DFT results

Calculations on tetragonal BaSr2CaSb2O (I4mm) with LDA yield a unit cell volume (Z = 2) of 409.8 Å³ and a volume per atom of 29.27 Å³. Calculations on orthorhombic Rb4Au4SeS3 (Imm2) with PBEsol yield a unit cell volume of 720.3 Å³ and a number of formula units Z of 2. With r²SCAN, we obtain for tetragonal ZrW2MoN2 (P4mm) a unit cell volume (Z = 1) of 77.42 Å³. With BEEF-vdW, we obtain for trigonal TiTa2SiC4 (P3m1) a unit cell volume (Z = 1) of 104.2 Å³ and a volume per atom of 13.02 Å³.